Calculated properties

Crystal	Symmetry	Method	Result
S phase (MgCuAl2)	-	DFT (r2SCAN)	electrical resistivity along the a axis at 300 K 5.7 μΩ-cm; ρb(300 K) 8.9 μΩ-cm; ρc(300 K) 5.3 μΩ-cm
Y2Ru	I4/mcm	DFT (r2SCAN)	electrical resistivity along the a axis at 300 K 46 μΩ-cm; ρc(300 K) 34 μΩ-cm
ZrAl4C4	P-3m1	DFT (r2SCAN)	electrical resistivity along the a axis at 300 K 65 μΩ-cm; ρc(300 K) 1400 μΩ-cm
YTiPt6	P4/mmm	DFT (r2SCAN)	electrical resistivity along the a axis at 300 K 17 μΩ-cm; ρc(300 K) 16 μΩ-cm
La3Ir2B2N3	I4/mmm	PBEsol+SOC	electrical resistivity along the a axis at 300 K 37 μΩ-cm; ρc(300 K) 81 μΩ-cm